- trigonal MgSiAs2 (magnesium silicon arsenide) in P3m1: PBEsol cell volume (4 atoms) 95.67 Å³
- monoclinic Cs2Ag4Cl4IBr in Pm: PBEsol volume of the conventional unit cell 372.5 Å³, number of atoms in the cell 12
- InB7N8 in Amm2: PBE+D3(BJ) volume of the conventional unit cell (Z = 2) 321.4 Å³
- HfIr3B4 in P63/m: r2SCAN unit cell volume (16 atoms) 174.6 Å³, volume per atom 10.91 Å³
- hexagonal Ru2Si in P63/mmc: PET-OMat-S (machine-learned potential) cell volume 80.43 Å³, number of atoms in the cell 6
- monoclinic Mg2HfZrN4 in P2/m: PET-OMat-S (machine-learned potential) unit cell volume 91.87 Å³, number of atoms in the cell 8
- monoclinic Sn3Ta7O20 in C2/c: r2SCAN cell volume (120 atoms) 1547 Å³
- rhombohedral LiYS2 in R-3m: r2SCAN cell volume V (hexagonal axes) 245.0 Å³, number of atoms in the cell 12
- rhombohedral Co2AgSn4 in R-3m: HSE06 unit-cell volume (hexagonal axes, Z = 3) 406.3 Å³
- rhombohedral CaHf(BO3)2 in R-3: r2SCAN unit cell volume (hexagonal axes) 337.2 Å³, number of formula units Z 3
- monoclinic Sn2GeSi5 in Pm: PET-OMat-S (machine-learned potential) volume of the unit cell 193.9 Å³, number of atoms in the cell 8
- skutterudite LaRu4P12: r2SCAN unit cell volume (34 atoms) 527.2 Å³
- orthorhombic SiGe in Pmm2: GFN1-xTB (tight binding) unit cell volume (8 atoms) 185.2 Å³, volume per atom 23.15 Å³
- Ca3Ge3V2O12 garnet: r2SCAN conventional cell volume 1875 Å³, number of formula units Z 8
- In3P2As in Pmn21: PBEsol unit-cell volume (Z = 2) 315.6 Å³
- orthorhombic Ti2VAu in Ama2: PET-OMAD-S (machine-learned potential) cell volume 243.7 Å³, number of formula units Z 4, volume per atom 15.23 Å³
- orthorhombic RbVO(SO4)2 in P212121: r2SCAN unit cell volume 745.2 Å³, number of atoms in the cell 52
- orthorhombic NiAu2Cu in Pmmm: r2SCAN+rVV10 unit cell volume 56.00 Å³, number of formula units Z 1
- orthorhombic Lu3BO6 in Cmc21: r2SCAN+rVV10 unit-cell volume 453.6 Å³, number of atoms in the cell 40
- MnSnVSe3 in Cmcm: r2SCAN cell volume V 554.9 Å³, number of formula units Z 4, volume per atom 23.12 Å³
- Nb2SC MAX phase: MS2 conventional cell volume (Z = 2) 109.0 Å³, volume per atom 13.63 Å³
- hexagonal CaMgNi3B in P6/mmm: r2SCAN+rVV10 unit cell volume (Z = 2) 163.8 Å³
- Pd4AuIn in C2/m: r2SCAN+SOC volume of the conventional unit cell 192.0 Å³, number of formula units Z 2
- orthorhombic VNbS4 in Pmma: r2SCAN unit cell volume 328.5 Å³, number of formula units Z 2, volume per atom 27.38 Å³